formula, symmetry, case, functional, remark, result
CaNi2Ga3, Cmcm, -, r2SCAN, -, states at the Fermi level 0.48 per eV per atom
Cu2Hg0.75Mn0.25SiS4, Pmn21, random alloy, r2SCAN, -, mean nearest neighbour distances (Hg–S) 2.57 Å; mean nearest neighbour distances (Mn–S) 2.44 Å
Ba2ZrTiSe6, Fm-3m, -, BLYP, -, shear modulus (Hill average) 21.28 GPa; Young's modulus (Hill average) 56.34 GPa; elastic constant C11 78.25 GPa; elastic constant C12 40.85 GPa; elastic constant C44 23.19 GPa; Poisson's ratio (Hill average) 0.324
ZnTi(BO3)2, "P2_1/c, No. 14", Nb_Ti, r2SCAN with HSE06 band edges, further charges may be stable, unpaired electrons (charge +1) 0.00; unpaired electrons (charge 0) 1